First-principles data

Cd2O9Sn5Te2 (P1) by r2SCAN+rVV10 => ρ_calc 6.18 g/cm³, energy above the convex hull of competing phases 27 meV atom⁻¹, cohesion energy 4.37 eV atom⁻¹